Calculated properties

Within r2SCAN, Cd$_2$SiAs$_4$ (Pnma) is found to have a shear modulus of 22.9 GPa, a Young's modulus of elasticity of 59.8 GPa, a Poisson's ratio (μ) of 0.31, a ρ$_{calc}$ of 5.41 g/cm^3, a bulk modulus of 51.2 GPa and an A$_U$ of 0.33.

Within r2SCAN, CaNaSi$_2$ (Cmcm) is found to have a shear modulus of 23 GPa and a Young's modulus of elasticity of 57 GPa.

UB2C (Pmma) was studied in r2SCAN, where its shear modulus equals 153 GPa, its Young's modulus of elasticity equals 360 GPa, its Poisson's ratio (μ) equals 0.17, its ρ$_{calc}$ equals 10.2 g/cm^3, its bulk modulus equals 181 GPa and its A$_U$ equals 0.30.

Within r2SCAN+U, double perovskite MoCrCa$_2$O$_6$ is found to have a shear modulus of 91.9 GPa, a Young's modulus of elasticity of 236 GPa, a Poisson's ratio (μ) of 0.28, a ρ$_{calc}$ of 4.76 g/cm^3, a bulk modulus of 182 GPa and an A$_U$ of 0.16.

Within r2SCAN, RuBiSe (P2$_1$/c) is found to have a shear modulus of 74.5 GPa, a Young's modulus of elasticity of 185 GPa, a Poisson's ratio (μ) of 0.24, a ρ$_{calc}$ of 10.2 g/cm^3, a bulk modulus of 117 GPa and an A$_U$ of 0.32.

Cu$_2$SiSeS$_2$ (Imm2) was studied in r2SCAN, where its shear modulus equals 36.1 GPa, its Young's modulus of elasticity equals 94.5 GPa, its Poisson's ratio (μ) equals 0.31, its ρ$_{calc}$ equals 4.46 g/cm^3, its bulk modulus equals 81.8 GPa and its A$_U$ equals 0.72.

Within r2SCAN, BaCaTiO4 (P21/c) is found to have a shear modulus of 30 GPa and a Young's modulus of elasticity of 78 GPa.

Within r2SCAN+rVV10, TlGe$_2$Te$_3$ (P$\bar{3}$1m) is found to have a shear modulus of 14 GPa and a Young's modulus of elasticity of 36 GPa.

InMnAg$_2$Se$_4$ (I$\bar{4}$) was studied in r2SCAN+rVV10, where its shear modulus equals 8.0 GPa, its Young's modulus of elasticity equals 22.8 GPa, its Poisson's ratio (μ) equals 0.43, its ρ$_{calc}$ equals 5.59 g/cm^3, its bulk modulus equals 54.9 GPa and its A$_U$ equals 1.7.

Cs$_3$HSe$_2$O$_8$ phase III was studied in r2SCAN, where its shear modulus equals 10 GPa and its Young's modulus of elasticity equals 27 GPa.

CaSc4Sb5 (Immm) was studied in r2SCAN+rVV10, where its shear modulus equals 31.9 GPa, its Young's modulus of elasticity equals 82.1 GPa, its Poisson's ratio (μ) equals 0.29, its ρ$_{calc}$ equals 5.23 g/cm^3, its bulk modulus equals 64.4 GPa and its A$_U$ equals 1.9.

Au4In3Sn2Sb (P3m1) was studied in PBEsol, where its shear modulus equals 16 GPa and its Young's modulus of elasticity equals 45 GPa.

Within r2SCAN, In$_4$FeMg (Pmma) is found to have a shear modulus of 16.0 GPa, a Young's modulus of elasticity of 43.6 GPa, a Poisson's ratio (μ) of 0.36, a ρ$_{calc}$ of 6.77 g/cm^3, a bulk modulus of 50.6 GPa and an A$_U$ of 2.1.

TbMg (Pm-3m) was studied in r2SCAN, where its shear modulus equals 20.5 GPa, its Young's modulus of elasticity equals 52.6 GPa, its Poisson's ratio (μ) equals 0.28, its ρ$_{calc}$ equals 5.54 g/cm^3, its bulk modulus equals 40.3 GPa and its A$_U$ equals 4.3.

HfTi4Zn (P4/mmm) was studied in r2SCAN, where its shear modulus equals 46.7 GPa, its Young's modulus of elasticity equals 123 GPa, its Poisson's ratio (μ) equals 0.32, its ρ$_{calc}$ equals 6.86 g/cm^3, its bulk modulus equals 114 GPa and its A$_U$ equals 2.3.

Within r2SCAN+rVV10, C$_{12}$H$_{19}$NOZn (P$\bar{1}$) is found to have a shear modulus of 4.2 GPa, a Young's modulus of elasticity of 11.3 GPa, a Poisson's ratio (μ) of 0.35, a ρ$_{calc}$ of 1.49 g/cm^3, a bulk modulus of 11.9 GPa and an A$_U$ of 4.0.

Mn3Rh4Zn (Pmmm) was studied in r2SCAN, where its shear modulus equals 83.8 GPa, its Young's modulus of elasticity equals 218 GPa, its Poisson's ratio (μ) equals 0.30, its ρ$_{calc}$ equals 9.70 g/cm^3, its bulk modulus equals 182 GPa and its A$_U$ equals 0.42.

Within r2SCAN, SnY$_5$ (Cmmm) is found to have a shear modulus of 28.4 GPa, a Young's modulus of elasticity of 70.5 GPa, a Poisson's ratio (μ) of 0.24, a ρ$_{calc}$ of 5.14 g/cm^3, a bulk modulus of 45.1 GPa and an A$_U$ of 0.55.

potassium hexafluorogermanate (P6$_3$mc) was studied in r2SCAN, where its shear modulus equals 15 GPa and its Young's modulus of elasticity equals 39 GPa.

HoAsO4 (I41/amd) was studied in r2SCAN, where its shear modulus equals 63.9 GPa, its Young's modulus of elasticity equals 168 GPa, its Poisson's ratio (μ) equals 0.31, its ρ$_{calc}$ equals 6.53 g/cm^3, its bulk modulus equals 145 GPa and its A$_U$ equals 2.0.

Within r2SCAN, Ir$_3$Zr$_2$Si$_5$ (Ibam) is found to have a shear modulus of 80.3 GPa, a Young's modulus of elasticity of 213 GPa, a Poisson's ratio (μ) of 0.32, a ρ$_{calc}$ of 9.52 g/cm^3, a bulk modulus of 198 GPa and an A$_U$ of 0.40.

Within r2SCAN, Sc2HfS5 (Cmcm) is found to have a shear modulus of 29.9 GPa, a Young's modulus of elasticity of 78.0 GPa, a Poisson's ratio (μ) of 0.30, a ρ$_{calc}$ of 3.76 g/cm^3, a bulk modulus of 62.3 GPa and an A$_U$ of 0.74.

Al$_{12}$Cu$_7$Mg$_2$ (P$\bar{6}$) was studied in r2SCAN, where its shear modulus equals 35.1 GPa, its Young's modulus of elasticity equals 92.5 GPa, its Poisson's ratio (μ) equals 0.32, its ρ$_{calc}$ equals 4.35 g/cm^3, its bulk modulus equals 68.0 GPa and its A$_U$ equals 9.2.

Within r2SCAN, RhPt$_2$ZnO$_6$ (Cmmm) is found to have a shear modulus of 71.9 GPa, a Young's modulus of elasticity of 194 GPa, a Poisson's ratio (μ) of 0.35, a ρ$_{calc}$ of 9.79 g/cm^3, a bulk modulus of 218 GPa and an A$_U$ of 1.8.

TbNi2Ge2 (I4/mmm) was studied in r2SCAN, where its shear modulus equals 55.3 GPa, its Young's modulus of elasticity equals 145 GPa, its Poisson's ratio (μ) equals 0.31, its ρ$_{calc}$ equals 8.80 g/cm^3, its bulk modulus equals 131 GPa and its A$_U$ equals 0.21.

Pa$_2$ThKO$_3$N$_3$ (C2/m) was studied in r2SCAN+rVV10, where its shear modulus equals 42 GPa and its Young's modulus of elasticity equals 109 GPa.

Ca$_5$Si$_2$N$_6$ (C2/m) was studied in r2SCAN, where its shear modulus equals 51.5 GPa, its Young's modulus of elasticity equals 133 GPa, its Poisson's ratio (μ) equals 0.29, its ρ$_{calc}$ equals 3.08 g/cm^3, its bulk modulus equals 103 GPa and its A$_U$ equals 0.68.

Rb2MoO2S2 (C2/c, No. 15) was studied in r2SCAN+rVV10, where its shear modulus equals 8.8 GPa, its Young's modulus of elasticity equals 23.0 GPa, its Poisson's ratio (μ) equals 0.31, its ρ$_{calc}$ equals 3.51 g/cm^3, its bulk modulus equals 18.3 GPa and its A$_U$ equals 1.7.

Within r2SCAN, SrIrIn3Ga (Pmma) is found to have a shear modulus of 39.3 GPa, a Young's modulus of elasticity of 99.0 GPa, a Poisson's ratio (μ) of 0.26, a ρ$_{calc}$ of 8.41 g/cm^3, a bulk modulus of 68.2 GPa and an A$_U$ of 0.50.

GaCoCe (C2/m) was studied in r2SCAN, where its shear modulus equals 48.0 GPa, its Young's modulus of elasticity equals 122 GPa, its Poisson's ratio (μ) equals 0.28, its ρ$_{calc}$ equals 8.20 g/cm^3, its bulk modulus equals 88.9 GPa and its A$_U$ equals 1.6.

Within r2SCAN, InRhMg (P4$_2$/mmc) is found to have a shear modulus of 50.1 GPa, a Young's modulus of elasticity of 128 GPa, a Poisson's ratio (μ) of 0.28, a ρ$_{calc}$ of 6.63 g/cm^3, a bulk modulus of 95.5 GPa and an A$_U$ of 0.59.

Ca2MgAsP (Cmc21) was studied in r2SCAN, where its shear modulus equals 32.3 GPa, its Young's modulus of elasticity equals 79.3 GPa, its Poisson's ratio (μ) equals 0.23, its ρ$_{calc}$ equals 2.88 g/cm^3, its bulk modulus equals 46.6 GPa and its A$_U$ equals 0.66.